r2SCAN predicts that Ca2BeN2 in I4/mmm has a unit cell volume of 145.3 Å³ and a number of formula units Z of 2.
PBEsol predicts that Ag3Al5 in Fmm2 has a unit cell volume (32 atoms) of 519.8 Å³ and a volume per atom of 16.24 Å³.
r2SCAN predicts that AlGa₂As₃ in Cc has a unit cell volume of 547.2 Å³ and a number of formula units Z of 4.
PET-OMat-S (machine-learned potential) gives Sn₂InMg₇ in I4/mmm a unit cell volume (Z = 2) of 498.6 Å³.
r2SCAN gives GaB₄As₅ in Cm a unit cell volume (Z = 2) of 305.1 Å³.
HSE06+D3 predicts that Sc₄Se₃S₃ in C2/m has a unit cell volume (20 atoms) of 460.8 Å³.
PET-OMat-S (machine-learned potential) predicts that defect chalcopyrite Al₂CdTe₄ has a unit cell volume (14 atoms) of 473.0 Å³.
HSE06 predicts that RuTiNbC in P-6m2 has a unit cell volume (Z = 2) of 103.7 Å³.
r2SCAN predicts that Ti₂La₄N₄Te₃S in Amm2 has a unit cell volume of 589.2 Å³ and a number of formula units Z of 2.
HSE06 predicts that Al3NPAs in P3m1 has a unit cell volume of 105.0 Å³ and a number of formula units Z of 1.
LDA predicts that AlMoSi in Fdd2 has a unit cell volume (24 atoms) of 333.2 Å³.
PET-OMat-S (machine-learned potential) predicts that Zn₃Au₄La in P4/mmm has a unit cell volume of 164.0 Å³ and a number of atoms in the cell of 8.
MACE-MPA-0 (machine-learned potential) predicts that In₂Ni₃Au in P-6m2 has a unit cell volume of 103.1 Å³, a number of formula units Z of 1 and a volume per atom of 17.18 Å³.
PBEsol gives InCa in I4/mmm a unit cell volume (Z = 8) of 436.9 Å³ and a volume per atom of 27.30 Å³.
PBE predicts that Si₂GeO₆ in C2 has a unit cell volume (18 atoms) of 245.3 Å³.
r2SCAN gives BaTiSi3O9 in P-6c2 a unit cell volume (28 atoms) of 376.1 Å³.